DFT results

* CsKPH [P3m1, #156]: r2SCAN+rVV10 unit cell volume 118.7 Å³, number of atoms in the cell 4, volume per atom 29.68 Å³
* Au2AgIn2Sn [R3m, #160]: PET-MAD-S 1.6 (machine-learned potential) unit cell volume (hexagonal axes) 414.0 Å³, number of atoms in the cell 18
* La3Pd3Ge [Imm2, #44]: GGA-PBEsol cell volume (Z = 2) 333.3 Å³
* TaPO5 [C2/c]: GGA-PBEsol cell volume (28 atoms) 361.6 Å³
* Cs2PbSnBrCl5 [P4/mmm, #123]: GGA-PBE unit-cell volume (Z = 1) 381.5 Å³, volume per atom 38.15 Å³
* Ta2Nb4MoW5 [I4/mmm]: GGA-PBEsol cell volume (24 atoms) 394.8 Å³
* BaCa2ZnSnSiO8 [P3]: r²SCAN volume of the conventional unit cell (14 atoms) 190.5 Å³, volume per atom 13.61 Å³
* ruthenium monosulfide (RuS) [P63/mmc, #194]: r²SCAN volume of the conventional unit cell 57.48 Å³, number of formula units Z 2
* V3Pd7PH4 [Pmmm, #47]: GGA-PBEsol volume of the unit cell 167.6 Å³, number of formula units Z 1
* trizinc dicitrate dihydrate (C12H14O16Zn3) [P-1, #2]: r2SCAN+rVV10 unit cell volume (Z = 1) 413.1 Å³
* 1T-platinum disulphide: r²SCAN unit cell volume (Z = 1) 61.23 Å³
* Sm3Mg2Al [P4/mmm, #123]: r²SCAN cell volume V 164.1 Å³, number of formula units Z 1